Computed values

1. Ni6ZnSb (Fm-3m), (110) slab: r²SCAN surface energy 1.9 J/m²
2. RuFeSi (Cmcm), (100) slab, 7.6 Å thick: HSE (remark: doubtful: it includes the strain energy of another functional's geometry) surface energy 2.1 J/m²
3. FeRhAl2 (Pmmn), (111) surface: r²SCAN surface energy 1.9 J/m²
4. Sc6AlB8O3 (P-3m1), (01-12) slab: r²SCAN surface energy 2.3 J/m²